Ca6GaN5 in No. 193 by r²SCAN+rVV10 -> cell volume (24 atoms) 411.4 Å³, volume per atom 17.14 Å³
Zr6CSn in No. 148 by LDA -> cell volume (hexagonal axes) 474.0 Å³, number of atoms in the cell 24, volume per atom 19.75 Å³